formula & space group & theory & remark & net moment [μB/formula unit] \\
\hline
Y$_5$Au$_2$Si$_2$ & Cmce & DFT-r2SCAN & - & 0.00 \\
CaBe2Ge2-type UCo$_2$P$_2$ & - & DFT-r2SCAN & other calculations of this phase find no net moment & 2.41 \\
Zr2MoC3 & C2/m & DFT-r2SCAN & - & 0.00 \\
AgCuB$_2$S$_4$ & I$\bar{4}$ & DFT-PBE & - & 0.00 \\
Heusler Fe$_2$TiSn & Fm$\bar{3}$m & DFT-r2SCAN & - & 0.00 \\
L21 FeCo$_2$Ge & - & MS0 & - & 6.00 \\
Al₃Cu₂Ce & #191 & DFT-HSE06 & - & 1.15 \\
SrNdGaO$_4$ & Aem2 & DFT-r2SCAN & 4f moments left out & 0.00 \\